DFT results

RuZrSi (P-62m, No. 189) by r2SCAN -> energy above hull 10 meV/atom, cohesive energy 6.54 eV/atom, states at Fermi level 0.43 per eV per atom, unenhanced Sommerfeld coefficient 3.00 mJ/(mol K²), density 7.69 g/cm³
In6Mg5 (P-1, No. 2) by r2SCAN -> energy above hull 22 meV/atom, cohesive energy 2.19 eV/atom, states at Fermi level 0.38 per eV per atom, unenhanced Sommerfeld coefficient 9.9 mJ/(mol K²), density 5.11 g/cm³
rutile manganous fluoride (MnF2) by r2SCAN+U -> vibrational entropy (50 K) 6.0 J/(mol K), vibrational entropy (100 K) 21.9 J/(mol K), vibrational entropy (200 K) 54.3 J/(mol K), vibrational entropy (298 K) 79.2 J/(mol K), vibrational entropy (600 K) 127.8 J/(mol K), vibrational entropy (1000 K) 165.3 J/(mol K) [experimental value: standard entropy = 22.05 cal/(mol K) (rutile, 298 K)]
La2ScCrS6 (P21/c) by r2SCAN -> isochoric heat capacity (50 K) 54 J/(mol K), isochoric heat capacity (100 K) 133 J/(mol K), isochoric heat capacity (200 K) 206 J/(mol K), isochoric heat capacity (298 K) 228 J/(mol K), isochoric heat capacity (600 K) 244 J/(mol K), isochoric heat capacity (1000 K) 247 J/(mol K)
Zr3NiCuAuAl3 (P-6) by r2SCAN -> energy above hull 2 meV/atom, cohesive energy 5.07 eV/atom, states at Fermi level 0.39 per eV per atom, unenhanced Sommerfeld coefficient 8.28 mJ/(mol K²), density 7.33 g/cm³, formation energy with spin-orbit coupling -0.659 eV/atom
Al6Ni (Cmcm, No. 63) by r2SCAN -> energy above hull 84 meV/atom, cohesive energy 3.89 eV/atom, states at Fermi level 0.40 per eV per atom, unenhanced Sommerfeld coefficient 6.58 mJ/(mol K²), density 3.49 g/cm³
GaCa8Ge2 (C2/m, No. 12) by r2SCAN -> energy above hull 76 meV/atom, cohesive energy 2.91 eV/atom, states at Fermi level 0.35 per eV per atom, unenhanced Sommerfeld coefficient 9.0 mJ/(mol K²), density 2.64 g/cm³
amorphous Cu44Zr44Al8Co2Hf2 by r2SCAN (remark: a learned potential made the glass) -> vibrational entropy at 300 K 4.29 k_B per atom, zero-point energy 28.9 meV/atom